Zr$_2$Cd$_3$ (space group I4/mmm), spin-orbit: if heavy | anisotropic Eliashberg theory in r2SCAN | anisotropic Eliashberg T$_c$ (r2SCAN, with any spin-orbit correction) 2.8 K